formula, space group, method, result
BaIn2P2, "P6_3/mmc, No. 194", r²SCAN+rVV10, VBM-referenced center of mass of the occupied P 3p partial DOS -2.92 eV
Cs2PuBr4Cl2, C2/m, r²SCAN+U, VBM-referenced center of mass of the occupied Br 4p partial DOS -1.02 eV; n(Cl 3p) per atom summed over filled states 5.4; VBM-referenced center of mass of the occupied Cl 3p partial DOS -1.57 eV
K3AgPu2S6, "C2/m, No. 12", r²SCAN+rVV10, VBM-referenced center of mass of the occupied Pu 5f partial DOS -1.43 eV; n(S 3p) per atom summed over filled states 4.7; VBM-referenced center of mass of the occupied S 3p partial DOS -2.13 eV
CuInSeS, "Cc, No. 9", DFT-r2SCAN, VBM-referenced center of mass of the occupied Se 4p partial DOS -3.58 eV; n(S 3p) per atom summed over filled states 4.8; VBM-referenced center of mass of the occupied S 3p partial DOS -4.16 eV
Cs6AlSb3, "P2_1/m, No. 11", r²SCAN+rVV10, VBM-referenced center of mass of the occupied Sb 5p partial DOS -0.93 eV
AgGa2AsSe2, "I-4m2, No. 119", r²SCAN+rVV10, VBM-referenced center of mass of the occupied As 4s partial DOS -11.27 eV; n(As 4p) per atom summed over filled states 3.7; VBM-referenced center of mass of the occupied As 4p partial DOS -3.41 eV; n(Se 4p) per atom summed over filled states 4.6; VBM-referenced center of mass of the occupied Se 4p partial DOS -3.24 eV
KPbCl3, Cmcm, r²SCAN+rVV10, VBM-referenced center of mass of the occupied Cl 3p partial DOS -1.92 eV